Calculated properties

Al1 As6 Nb3 O24 (space group R3) | r²SCAN | powder d_eff 1.15 pm/V | largest nonlinear optical coefficient d with fundamental and second harmonic polarised in the same direction 1.99 pm/V | Miller coefficient 0.085 pm/V
Be1 Mg1 Te2 (space group Pmn21) | r²SCAN | powder d_eff 7.99 pm/V | largest nonlinear optical coefficient d with fundamental and second harmonic polarised in the same direction 12.3 pm/V | Miller coefficient 0.066 pm/V
aluminate sodalite Sr4Al6O12Se | r²SCAN | powder d_eff 0.76 pm/V | largest nonlinear optical coefficient d with fundamental and second harmonic polarised in the same direction 1.04 pm/V | refractive index 1.66 | Miller coefficient 0.141 pm/V